Li6Pd5As (space group P2/m) by DFT (r2SCAN) => minimum over directions of the r2SCAN phonon-limited resistivity ρ at 300 K 7.16 uOhm cm